Simulation summary

Fd-3m Si(110) on P21/c Ca3WO6(001); r²SCAN+rVV10; W_sep: 1.63 J/m²; closest atomic contact across the interface: 1.68 Å; interface dipole barrier: 2.84 eV
cubic InP (110) on a monoclinic As2S3 (010) substrate; r²SCAN+rVV10; W_sep: 0.381 J/m²; closest atomic contact across the interface: 2.89 Å; interface dipole barrier: 0.310 eV
fcc Al (111) on a cubic Cs2TeBr6 (111) substrate; r²SCAN+rVV10 (remark: this method failed a lab check: work of separation); W_sep: 0.46 J/m²
Fm-3m VN(100) on R-3m LiCoO2(10-14); r²SCAN+rVV10 (remark: this method failed a lab check: work of separation); W_sep: 2.61 J/m²
Ag (001) on a zinc blende-structured SiC (110) substrate; r²SCAN+rVV10 (remark: this method failed its lab check); W_sep: 1.77 J/m²; metal–substrate work of adhesion Wa (not exceeding 2σ_metal): 1.77 J/m²; θc: 69 degrees; vs experimental value: Ag on SiC: work of adhesion = 0.232 J/m² (ceramic, 1283 K, liquid metal, carburated reaction-bonded SiC, sessile drop contact angle)
rhombohedral Sb (0001) on a trigonal La2O3 (0001) substrate; r²SCAN+rVV10 (remark: this method failed a lab check: work of separation); W_sep: 0.33 J/m²
hexagonal NbSi2 (0001) on a trigonal MgO2H2 (0001) substrate; r²SCAN+rVV10 (remark: this method failed a lab check: work of separation); W_sep: 0.549 J/m²
β′-TaRu (110) on an orthorhombic ZrSi (111) substrate; r²SCAN+rVV10; W_sep: 3.92 J/m²; closest atomic contact across the interface: 2.55 Å; junction contact potential: 0.456 eV
trigonal BaMg2Bi2 (10-11) on a tetragonal CuGaS2 (101) substrate; r²SCAN+rVV10; W_sep: 0.689 J/m²; closest atomic contact across the interface: 2.53 Å; interface dipole barrier: -0.848 eV
hexagonal Zn (0001) on a hexagonal InN (0001)A substrate; r²SCAN+rVV10 (remark: this method failed a lab check: work of separation); W_sep: 1.98 J/m²
wurtzite-derived Mg2PN3 (100) on a tetragonal SnO2 (101) substrate; r²SCAN+rVV10; W_sep: 2.57 J/m²; closest atomic contact across the interface: 1.90 Å; interface dipole barrier: -3.07 eV
I41/amd Mo2N(001) on Fm-3m LaSe(100); r²SCAN+rVV10; W_sep: 1.86 J/m²; closest atomic contact across the interface: 2.58 Å; junction contact potential: 1.30 eV